Simulation summary

- CoFe2Se4 in Pban: r2SCAN volume of the unit cell (Z = 2) 335.6 Å³
- La5Sb8Y3 in R-3m: vdW-DF3-opt1 unit cell volume (hexagonal axes) 1534 Å³, number of atoms in the cell 48
- Y6Zn23 in Fm-3m: r2SCAN volume of the conventional unit cell 1985 Å³, number of atoms in the cell 116
- HfSe4Sn in P-3m1: optB88-vdW unit cell volume (Z = 1) 160.0 Å³
- Bi4S3Te3 in R3m: LDA conventional cell volume (hexagonal axes) 848.7 Å³, number of formula units Z 3
- Ba6NiAg in P-31c: BEEF-vdW cell volume V (16 atoms) 839.4 Å³
- Hf3P2S3 in P-62m: revPBE cell volume 159.2 Å³, number of formula units Z 1
- CuAl4As2 in R-3m: r2SCAN unit-cell volume (hexagonal axes, Z = 3) 420.6 Å³, volume per atom 20.03 Å³
- Ge2Rh in I4/mcm: PET-OMAD-S (machine-learned potential) unit cell volume (12 atoms) 185.2 Å³
- Al3InSb4 in R3m: LDA unit cell volume (hexagonal axes) 710.7 Å³, number of atoms in the cell 24
- AsFeK in P4/nmm: r2SCAN cell volume 138.4 Å³, number of atoms in the cell 6, volume per atom 23.06 Å³
- BiCoCu in F-43m: r2SCAN cell volume 237.8 Å³, number of atoms in the cell 12